hybrid DFT (HSE06) gives ZrRhCoAl (space group F4̄3m) (remark: not the ground state) a unit-cell volume (Z = 4) of 241.2 Å³.
vdW-DF2 gives germanium-I a cell volume V (8 atoms) of 211.8 Å³ and a volume per atom of 26.48 Å³.
DFT (PBEsol) predicts that ordered CdS₀.₅Se₀.₅ (space group P3m1) has a unit cell volume (4 atoms) of 105.1 Å³.
r2SCAN+rVV10 gives Rb₂MgSnTe₄ (space group I4̄2m) a conventional cell volume (Z = 2) of 571.7 Å³ and a volume per atom of 35.73 Å³.
PBE+D3(BJ) predicts that InGaO₂ (space group P6̄m2) has a unit cell volume of 119.0 Å³ and a number of formula units Z of 2.
r2SCAN+rVV10 gives WMoTe₂S₂ (space group Pmc2₁) a unit cell volume of 257.0 Å³, a number of formula units Z of 2 and a volume per atom of 21.42 Å³.
optB88-vdW gives SrPbSn₂O₆ (space group P4/mmm) a unit cell volume (Z = 1) of 142.2 Å³.
PET-MAD-S 1.6 (machine-learned potential) gives BaSrMgTe₃ (space group Cmcm) a unit cell volume (Z = 4) of 888.4 Å³.
MACE-MPA-0 (machine-learned potential) gives zirconium monosilicide (space group Cmcm) (remark: doubtful: it relaxed to a cell whose proportions differ from the given one's by over 8%) a cell volume of 160.4 Å³ and a number of formula units Z of 4.
PET-OMat-S (machine-learned potential) gives NiS (space group Cmc21) a unit cell volume (Z = 4) of 126.6 Å³.
r2SCAN+rVV10 gives BaSnS2 (space group P21/c) a unit cell volume (Z = 4) of 467.7 Å³ and a volume per atom of 29.23 Å³.
DFT (PBEsol) gives HfPbSi₄N₈ (space group Pm) a unit cell volume of 171.9 Å³ and a number of atoms in the cell of 14.
DFT-LDA predicts that KBrCl2 (space group R-3m) has a unit-cell volume (hexagonal axes, 12 atoms) of 303.0 Å³.
rigid-ion Morse (force field) predicts that MgZn₂O₃ (space group Immm) has a unit cell volume of 110.5 Å³ and a number of formula units Z of 2.
hybrid DFT (HSE06) predicts that PtZn₂Cu₄ (space group I4/mmm) has a volume of the unit cell (14 atoms) of 201.5 Å³.
r2SCAN+rVV10 gives Cu₂ThTe₃ (space group Cmcm) a unit cell volume (Z = 4) of 603.4 Å³.
DFT (r2SCAN) gives SnGe₄C₅ (space group F222) a conventional cell volume of 508.6 Å³, a number of formula units Z of 4 and a volume per atom of 12.72 Å³.
hybrid DFT (HSE06) gives ZrTi₂O₆ (space group Cm) a cell volume V of 206.3 Å³ and a number of atoms in the cell of 18.
DFT (r2SCAN) predicts that Cu₂BeSiS₄ (space group I4̄2m) has a unit cell volume (Z = 2) of 265.6 Å³.
DFT (r2SCAN) predicts that full-Heusler TiRu₂Si has a unit cell volume (Z = 4) of 212.4 Å³.
RPBE predicts that Au₂AgSn₂ (space group P3m1) has a unit-cell volume of 119.8 Å³ and a number of formula units Z of 1.
WC gives TiVCN (space group P4/mmm) a cell volume V of 36.64 Å³ and a number of atoms in the cell of 4.
r2SCAN+rVV10 gives Fr₂AgBiCl₆ (space group Fm3̄m) a unit cell volume of 1247 Å³ and a number of formula units Z of 4.
N12 predicts that MgAu₄In₂ (space group I4/mmm) has a volume of the unit cell (14 atoms) of 278.7 Å³.
DFT (r2SCAN) predicts that Ca2Pd2Sn (space group C2/c) has a volume of the unit cell (Z = 4) of 456.6 Å³.
DFT (PBEsol) predicts that PdAu₃In₆ (space group P3m1) has a cell volume of 221.9 Å³, a number of atoms in the cell of 10 and a volume per atom of 22.19 Å³.
DFT (r2SCAN) gives MnCu₁₄Au (space group Amm2) a conventional cell volume of 387.8 Å³ and a number of formula units Z of 2.
SevenNet-0 (machine-learned potential) gives MgB₂GeO₆ (space group R3̄) a volume of the conventional unit cell (hexagonal axes, Z = 3) of 271.7 Å³ and a volume per atom of 9.056 Å³.
DFT (r2SCAN) gives Ni₄₃Au₁₄Al₂ (space group P3̄) a volume of the unit cell of 732.8 Å³ and a number of formula units Z of 1.
DFT-LDA gives Heusler Mn₂VAl (space group Fm3̄m) a unit cell volume of 183.0 Å³ and a number of atoms in the cell of 16.
DFT (r2SCAN) gives La₂PdCuZn₄ (space group Amm2) a cell volume V of 311.5 Å³ and a number of atoms in the cell of 16.
DFT (PBEsol) gives Al2Se5 (space group I4/m) a unit-cell volume (14 atoms) of 331.3 Å³ and a volume per atom of 23.66 Å³.